First-principles data

Sr2PdZn3 in Fmmm
functional: DFT-r2SCAN
principal EFG component Vzz at the Pd site: 6.44 ×10²¹ V/m²
EFG asymmetry parameter η at the Pd site: 0.12
magnitude of CQ(Pd): 103 MHz
highest ν_NQR(Pd): 30.7 MHz

Ba3Sb2 in R-3c
functional: r2SCAN+rVV10
principal EFG component Vzz at the Ba site: 12.8 ×10²¹ V/m²
EFG asymmetry parameter η at the Ba site: 0.27
magnitude of CQ(Ba): 72.9 MHz
highest ν_NQR(Ba): 36.9 MHz
principal EFG component Vzz at the Sb site: 1.93 ×10²¹ V/m²
EFG asymmetry parameter η at the Sb site: 0.00

RbKAl2Sn2 in P4mm
functional: DFT-r2SCAN
principal EFG component Vzz at the Rb site: 0.15 ×10²¹ V/m²
EFG asymmetry parameter η at the Rb site: 0.00
magnitude of CQ(Rb): 0.485 MHz
highest ν_NQR(Rb): 0.243 MHz
principal EFG component Vzz at the K site: 1.02 ×10²¹ V/m²
EFG asymmetry parameter η at the K site: 0.00

V6Ga2Al in P-1
functional: DFT-r2SCAN
principal EFG component Vzz at the Ga site: -6.10 ×10²¹ V/m²
EFG asymmetry parameter η at the Ga site: 0.62
magnitude of CQ(Ga): 25.2 MHz
highest ν_NQR(Ga): 13.4 MHz
principal EFG component Vzz at the Al site: -1.71 ×10²¹ V/m²
EFG asymmetry parameter η at the Al site: 0.92

RbTaH2Cl8 in P-1
functional: r2SCAN+rVV10
principal EFG component Vzz at the Rb site: -2.95 ×10²¹ V/m²
EFG asymmetry parameter η at the Rb site: 0.45
magnitude of CQ(Rb): 9.53 MHz
highest ν_NQR(Rb): 4.93 MHz
principal EFG component Vzz at the Ta site: -3.20 ×10²¹ V/m²
EFG asymmetry parameter η at the Ta site: 0.94

FeRh2Pt8 in C2/m
functional: DFT-r2SCAN
principal EFG component Vzz at the Fe site: -0.61 ×10²¹ V/m²
principal EFG component Vzz at the Rh site: -1.03 ×10²¹ V/m²

La8CoRh2Cu in P2/m
functional: DFT-r2SCAN
principal EFG component Vzz at the Co site: -8.63 ×10²¹ V/m²
EFG asymmetry parameter η at the Co site: 0.30
magnitude of CQ(Co): 87.6 MHz
highest ν_NQR(Co): 18.6 MHz
principal EFG component Vzz at the Rh site: -10.4 ×10²¹ V/m²
EFG asymmetry parameter η at the Rh site: 0.96

Sc3Co2Si4 in C2/m
functional: DFT-r2SCAN
principal EFG component Vzz at the Co site: 4.56 ×10²¹ V/m²
EFG asymmetry parameter η at the Co site: 0.90
magnitude of CQ(Co): 46.3 MHz
highest ν_NQR(Co): 9.07 MHz